We ran SevenNet-l3i5 (machine-learned potential) on La4Ni3PtO10 (P-1) and found that its volume of the unit cell is 243.6 Å³, its number of formula units Z is 1 and its volume per atom is 13.53 Å³.